DFT results

RbF3 [P212121] / DFT (r2SCAN) / density: 3.27 g cm⁻³ / signed distance to the hull of all other phases (positive above): -16 meV atom⁻¹ / atomization energy per atom: 2.41 eV per atom
N₂OSr₄ [P6₃/mmc, no. 194] / DFT (r2SCAN) / density: 4.06 g cm⁻³ / signed distance to the hull of all other phases (positive above): 135 meV atom⁻¹ / atomization energy per atom: 4.00 eV per atom / total DOS at the Fermi energy: 0.61 per eV per atom
(SiO₂)₀.₇₈(MgO)₀.₁₄(GeO₂)₀.₀₈ glass / r²SCAN+rVV10 (remark: a learned potential made the glass) / density: 2.469 g cm⁻³ / Young modulus: 66.515 GPa / average coordination number of the cations: 4.057 / bond length averaged over all bonds: 1.691 angstrom / formation energy E_f: -2.849 eV per atom
Ba2SrCaTe4 [Cmmm] / hybrid DFT (HSE06) / density: 4.779 g cm⁻³ / avg. NN distance rNN: 3.381 angstrom / lattice constant a: 9.645 angstrom / unit-cell edge length b: 13.63 angstrom / cell length c: 4.824 angstrom / mean separation ⟨d⟩ between barium and its 6 closest neighbors: 3.410 angstrom
Ge₁₈As₂₉Se₃₅S₁₈ glass (at.%) / r²SCAN+rVV10 (remark: a learned potential made the glass) / density: 3.961 g cm⁻³ / Young modulus: 17.736 GPa / average number of nearest neighbors per atom: 2.650 / bond length averaged over all bonds: 2.378 angstrom / formation energy E_f: -0.112 eV per atom
AsPPt [P2₁3, no. 198] / r²SCAN+rVV10 / density: 9.99 g cm⁻³ / signed distance to the hull of all other phases (positive above): 17 meV atom⁻¹ / atomization energy per atom: 4.92 eV per atom
(SiO₂)₀.₆₇₅(Li₂O)₀.₂₁₉(B₂O₃)₀.₁₀₆ glass / r²SCAN+rVV10 (remark: a learned potential made the glass) / density: 2.22 g cm⁻³
Ag₇Se₈Sr₄ [P3m1, no. 156] / DFT (r2SCAN) / density: 5.89 g cm⁻³ / signed distance to the hull of all other phases (positive above): 37 meV atom⁻¹ / atomization energy per atom: 3.54 eV per atom / total DOS at the Fermi energy: 0.33 per eV per atom
M'-O₄TaY [P2/c, no. 13] / DFT (r2SCAN) / density: 7.53 g cm⁻³ / atomization energy per atom: 7.47 eV per atom [lab value: O4TaY (M' monoclinic, P2/c): density = 7.55 g/cm³ (lightly doped phosphor)]
As₅Sn₄Sr₃ [P-3m1, no. 164] / r²SCAN+rVV10 / density: 5.51 g cm⁻³ / signed distance to the hull of all other phases (positive above): 44 meV atom⁻¹ / atomization energy per atom: 3.65 eV per atom / total DOS at the Fermi energy: 0.26 per eV per atom
N₂TiV [Fd-3m, no. 227] / DFT (PBEsol) / density: 5.95 g cm⁻³ / signed distance to the hull of all other phases (positive above): 98 meV atom⁻¹ / total DOS at the Fermi energy: 0.47 per eV per atom
Sc3Zr3MnTe2 [P-62m] / DFT (r2SCAN) / density: 5.95 g cm⁻³